Simulation summary

Crystal; Space group; Case; Functional; Result
In3Ga3PSb5; Pm; +0.8% uniaxial strain along [001]; r²SCAN; "distance from Ga to its farthest first-shell neighbor 2.696 Å; strain averaged over the two transverse directions -0.163 %"
orthorhombic perovskite LaGaO₃; -; -; HSE06; distance from Ga to its farthest first-shell neighbor 1.986 Å